First-principles data

F9 Hg2 Li1 Rb3 (P-3m1)
functional: HSE
calculated Eg (one spin channel): 4.42 eV

Br6 Cu2 K2 Na1 (C2/m)
functional: HSE
calculated Eg (one spin channel): 4.30 eV

Cu1 Mn2 Se4 (Fd-3m)
functional: HSE
calculated Eg (one spin channel): 1.56 eV

Ag4 O8 Pd3 Zn1 (C2/m)
functional: HSE
calculated Eg (one spin channel): 1.08 eV

Be2 F7 K2 (C2/m)
functional: HSE
calculated Eg (one spin channel): 9.89 eV

Cr2 Li3 Pa1 Te6 (C2/m)
functional: HSE
calculated Eg (one spin channel): 2.01 eV

Ca1 Cl6 Cu2 K1 (P-1)
functional: HSE
calculated Eg (one spin channel): 5.71 eV

Ag1 Br5 Mn1 Tl1 (C2/c)
functional: HSE
calculated Eg (one spin channel): 3.95 eV

Mn1 S4 Sc1 Zn1 (Imma)
functional: HSE
calculated Eg (one spin channel): 1.74 eV

CrUOSe2 (C2/m)
functional: HSE
calculated Eg (one spin channel): 1.31 eV

Bi1 O12 Sc6 (R-3)
functional: HSE
calculated Eg (one spin channel): 4.26 eV

Ag2 Cl9 Fe1 Rb3 (P-3m1)
functional: HSE
calculated Eg (one spin channel): 1.89 eV

Co1 Cu6 Ge1 S8 (F-43m)
functional: HSE
calculated Eg (one spin channel): 1.84 eV